{"formula": "ordered Cs2Rb0.5K0.5Bi", "sg": "P-6, #174", "xc": "DFT-HSE06", "energy relative to the P-6m2 order [meV/atom]": -1.038}
{"formula": "Cr2CN", "sg": "Ama2, #40", "xc": "DFT (LDA)", "remark": "doubtful: it includes the strain energy of another functional's geometry", "energy relative to the P-6m2 order [meV/atom]": 9.262}